Simulation summary

AM05 gives rock salt SrO in #225 a unit cell volume of 135.5 Å³, a number of formula units Z of 4 and a volume per atom of 16.94 Å³.
DFT-PBE gives ICl in #14 (remark: it relaxed far from the starting structure) a unit cell volume (Z = 8) of 798.9 Å³.
rev-vdW-DF2 predicts that ordered MoS0.5Te1.5 in #26 has a unit cell volume of 284.8 Å³, a number of atoms in the cell of 12 and a volume per atom of 23.73 Å³.
r2SCAN+rVV10 gives rubidium copper ruthenium oxide (RbCuRu2O6) in #2 a unit cell volume of 147.7 Å³ and a number of formula units Z of 1.